DFT results

Calculations on YCuS₂ (Pnma) (for T = 300 K) with r2SCAN yield a cutoff frequency for 50% of the phonon heat transport of 40 1/cm and a cutoff frequency for 90% of the phonon heat transport of 119 1/cm.

Calculations on Y₄AlGe₄ (C2/m) with r2SCAN yield a Drude plasma energy ħΩ_p of 2.87 eV, a root mean square (RMS) electron velocity on the Fermi surface of 4.14 ×10⁵ m/s, a product of electrical resistivity ρ and carrier mean free path λ of 26.8 ×10⁻¹⁶ Ω m², a smallest principal plasma frequency of 2.51 eV, a highest plasma frequency ω_p in any direction of 3.36 eV and a product of bulk resistivity and mean free path (ρ_0λ) along the optimal axis of 20.5 ×10⁻¹⁶ Ω m².

With PBEsol, we obtain for Y₃Au₂Si (P4/mmm) a ρλ along the c-axis of 20.65 10⁻¹⁶ Ω m².

With r2SCAN + spin-orbit coupling, we obtain for electrons in LiMgVO4 (Cmcm) (remark: The electrons are so heavy that they may hop rather than move in bands, which the calculation assumes) a thermoelectric power at 600 K and a carrier density of 1e+18 cm⁻³ of -809 μV/K, a thermoelectric power at 600 K and a carrier density of 1e+19 cm⁻³ of -611 μV/K, a thermoelectric power at 600 K and a carrier density of 1e+20 cm⁻³ of -413 μV/K and a thermoelectric power at 600 K and a carrier density of 1e+21 cm⁻³ of -225 μV/K.

Calculations on a (101)-oriented HfSb₂ surface (I4/mcm) (slab thickness = 11.3 Å) with PBEsol yield a surface energy σ of 1.2 J/m^2.

With r2SCAN, we obtain for Tb₂RuGe₂ (C2/m) a Ge 4p electron count per atom (filled states) of 2.9 and an occupied Ge 4p band center relative to the Fermi level of -2.95 eV.

With r2SCAN, we obtain for Ca₂SiF₈ (C2/m) a shear modulus of elasticity of 24.2 GPa, a tensile modulus of 65.8 GPa, a transverse contraction ratio of 0.36, a density of 3.21 g/cm3, a bulk modulus of 76.5 GPa and a universal anisotropy index A^U of 30.

Calculations on interstitial Ru diffusion in rutile GeO₂ (+2 charge state) with HSE06 yield a migration energy (E_m) parallel to [1 0 0] of 2.72 eV.

With r2SCAN, we obtain for Ca5Ir (Pnma) a stiffness matrix element C44 of 11.4 GPa, a stiffness matrix element C55 of 21.9 GPa and a stiffness matrix element C66 of 19.5 GPa.

With HSE06, we obtain for Ba2PdS (R-3m) a calculated direct gap E_g,dir of 1.135 eV, a shear modulus (VRH average) of 18.95 GPa, an E_Hill of 48.26 GPa, a single-crystal elastic constant C11 of 58.78 GPa, a single-crystal elastic constant C12 of 20.84 GPa and a single-crystal elastic constant C13 of 25.06 GPa.

Calculations on ordered Mg₂.₅Zn₀.₅Au (Pbam) with r2SCAN yield an ε_2^inter(3 eV) of 6.0 and an ε_2^inter(5 eV) of 2.5.

Calculations on the tetragonal Bi₂OS₂(001)/rhombohedral La₄Ti₃O₁₂(101̄4) interface with r2SCAN+rVV10 with HSE06 band edges yield an E_v(Bi₂OS₂) - E_v(La₄Ti₃O₁₂) of 1.58 eV and an E_c(Bi₂OS₂) - E_c(La₄Ti₃O₁₂) of -1.98 eV.

With MACE-MPA-0 (machine-learned potential), we obtain for In2ZnSiN4 (Pm) a lowest Γ-point phonon frequency excluding acoustic modes (imaginary reported as negative) of 77.55 1/cm.

Calculations on BaPdNp₂S₄ (Cmcm) with r2SCAN yield a hole effective mass along a of 0.93 m₀, a hole mass along the b-axis of 1.3 m₀ and a c-axis hole effective mass of 11 m₀.

Calculations on TiZn₃ in contact with Si(111) with r2SCAN yield a specific interface energy γ_i of 0.76 J/m^2.

Calculations on La12ZnSi5 (Immm) with r2SCAN yield a Drude plasma energy ħΩ_p of 1.69 eV, a root mean square (RMS) electron velocity on the Fermi surface of 1.84 ×10⁵ m/s, a product of electrical resistivity ρ and carrier mean free path λ of 35.3 ×10⁻¹⁶ Ω m², a smallest principal plasma frequency of 1.42 eV, a highest plasma frequency ω_p in any direction of 1.82 eV and a product of bulk resistivity and mean free path (ρ_0λ) along the optimal axis of 30.2 ×10⁻¹⁶ Ω m².